Computed values

As2 H3 Li3 in Pm, #6 / PET-OMat-S (machine-learned potential) / volume of the unit cell (Z = 1): 131.5 Å³
Cd4 Se1 Te4 Zn1 in I-4m2, #119 / DFT (LDA) / cell volume: 623.0 Å³ / number of formula units Z: 2 / volume per atom: 31.15 Å³